DFT results

| compound | symmetry | theory | result |
|---|---|---|---|
| LaMgZn4 | No. 191 | r2SCAN meta-GGA | electrons per atom (filled shells, La 5d) 2.8; band centre from the Fermi level (filled shells, La 5d) -1.55 eV; electrons per atom (filled shells, La 4f) 0.1; band centre from the Fermi level (filled shells, La 4f) -1.33 eV; electrons per atom (filled shells, Zn 3d) 10; band centre from the Fermi level (filled shells, Zn 3d) -7.32 eV |
| CaLaAgFeO6 | Pc | r2SCAN+U | electrons per atom (filled shells, Fe 3d) 5.7; band centre from the valence band top (filled shells, Fe 3d) -5.20 eV; electrons per atom (filled shells, O 2p) 5.0; band centre from the valence band top (filled shells, O 2p) -2.09 eV |
| C11H11ClNO5Re | No. 7 | r2SCAN+rVV10 | electrons per atom (filled shells, C 2p) 2.6; band centre from the valence band top (filled shells, C 2p) -5.51 eV; electrons per atom (filled shells, O 2p) 4.4; band centre from the valence band top (filled shells, O 2p) -5.23 eV; electrons per atom (filled shells, Cl 3p) 5.6; band centre from the valence band top (filled shells, Cl 3p) -1.71 eV |
| MgGa4 | No. 139 | r2SCAN meta-GGA | electrons per atom (filled shells, Ga 4s) 1.1; band centre from the Fermi level (filled shells, Ga 4s) -6.67 eV; electrons per atom (filled shells, Ga 4p) 2.3; band centre from the Fermi level (filled shells, Ga 4p) -4.07 eV |